Mg2VFe3O8 [C2/m] was studied in PBE+U (remark: another spin order may be lower), where its net moment equals 3.00 μB/formula unit.

Fe2 Hg1 Nb1 O6 [P$\bar{1}$, #2] was studied in r2SCAN+U, where its net moment equals 0.00 μB/formula unit.